Simulation summary

formula  symmetry  method  result
manganese trifluoride  P4/m  r2SCAN+U  distance between the nearest manganese and fluorine atoms 1.82 Å
Zr₄AuN₂  Cmcm  r2SCAN meta-GGA  distance between the nearest zirconium and nitrogen atoms 2.26 Å; distance between the nearest zirconium and gold atoms 2.77 Å